Computed values

* Zr4InC2Se in #187: DFT-r2SCAN energy above hull 3 meV/atom, cohesive energy 6.47 eV/atom, states at Fermi level 0.18 per eV per atom, unenhanced Sommerfeld coefficient 3.44 mJ/(mol K²), density 6.92 g/cm³
* CaIrAl5 in #123: DFT-r2SCAN energy above hull 72 meV/atom, cohesive energy 4.41 eV/atom, states at Fermi level 0.28 per eV per atom, unenhanced Sommerfeld coefficient 4.69 mJ/(mol K²), density 4.79 g/cm³, formation energy with spin-orbit coupling -0.529 eV/atom
* Y6Ni2Ru in #71: DFT-r2SCAN energy above hull 48 meV/atom, cohesive energy 4.73 eV/atom, states at Fermi level 0.91 per eV per atom, unenhanced Sommerfeld coefficient 19.35 mJ/(mol K²), density 5.84 g/cm³
* Ca8MgPt2 in C2/m: DFT-r2SCAN energy above hull 42 meV/atom, cohesive energy 3.15 eV/atom, states at Fermi level 0.78 per eV per atom, unenhanced Sommerfeld coefficient 20.2 mJ/(mol K²), density 3.46 g/cm³, formation energy with spin-orbit coupling -0.431 eV/atom
* Hf3Pt12Al in #123: DFT-r2SCAN energy above hull 0.0 meV/atom, cohesive energy 6.73 eV/atom, states at Fermi level 0.29 per eV per atom, unenhanced Sommerfeld coefficient 10.7 mJ/(mol K²), density 19.14 g/cm³, formation energy with spin-orbit coupling -1.025 eV/atom
* V3MnRh4 in #26: DFT-r2SCAN energy above hull 25 meV/atom, cohesive energy 5.30 eV/atom, states at Fermi level 0.64 per eV per atom, unenhanced Sommerfeld coefficient 12.08 mJ/(mol K²), density 9.44 g/cm³
* La3IrAu in Cmcm: DFT-r2SCAN energy above hull 12 meV/atom, cohesive energy 5.24 eV/atom, states at Fermi level 0.87 per eV per atom, unenhanced Sommerfeld coefficient 10.25 mJ/(mol K²), density 8.80 g/cm³, formation energy with spin-orbit coupling -0.760 eV/atom
* BaRu2Si2 in #70: DFT-r2SCAN energy above hull 0.0 meV/atom, cohesive energy 5.51 eV/atom, states at Fermi level 0.24 per eV per atom, unenhanced Sommerfeld coefficient 2.90 mJ/(mol K²), density 6.46 g/cm³
* TaRhAu2 in I-4m2: DFT-r2SCAN energy above hull 78 meV/atom, cohesive energy 5.28 eV/atom, states at Fermi level 0.53 per eV per atom, unenhanced Sommerfeld coefficient 4.96 mJ/(mol K²), density 17.46 g/cm³, formation energy with spin-orbit coupling -0.253 eV/atom
* Pd2PtBi4 in #166: DFT-r2SCAN energy above hull 66 meV/atom, cohesive energy 3.51 eV/atom, states at Fermi level 0.51 per eV per atom, unenhanced Sommerfeld coefficient 8.40 mJ/(mol K²), density 12.15 g/cm³, formation energy with spin-orbit coupling -0.157 eV/atom
* Y2MgRh in P4/mmm: DFT-r2SCAN energy above hull 45 meV/atom, cohesive energy 4.34 eV/atom, states at Fermi level 0.71 per eV per atom, unenhanced Sommerfeld coefficient 6.72 mJ/(mol K²), density 5.27 g/cm³
* CaYMn2O6 in #31: r²SCAN+U energy above hull 0.0 meV/atom, states at Fermi level 0.14 per eV per atom, unenhanced Sommerfeld coefficient 3.4 mJ/(mol K²), density 5.15 g/cm³
* Ni9Ga2Sn in #123: DFT-r2SCAN energy above hull 9 meV/atom, cohesive energy 4.46 eV/atom, states at Fermi level 0.59 per eV per atom, unenhanced Sommerfeld coefficient 16.7 mJ/(mol K²), density 9.40 g/cm³, formation energy with spin-orbit coupling -0.221 eV/atom
* Nb2RuB2 in #128: DFT-r2SCAN energy above hull 33 meV/atom, cohesive energy 7.00 eV/atom, states at Fermi level 0.54 per eV per atom, unenhanced Sommerfeld coefficient 6.40 mJ/(mol K²), density 8.64 g/cm³
* Zr5Zn in #65: DFT-r2SCAN energy above hull 63 meV/atom, cohesive energy 5.03 eV/atom, states at Fermi level 0.88 per eV per atom, unenhanced Sommerfeld coefficient 12.36 mJ/(mol K²), density 6.71 g/cm³
* BaAg6Se4 in #187: DFT-r2SCAN energy above hull 70 meV/atom, cohesive energy 3.15 eV/atom, states at Fermi level 0.019 per eV per atom, unenhanced Sommerfeld coefficient 0.6 mJ/(mol K²), density 7.46 g/cm³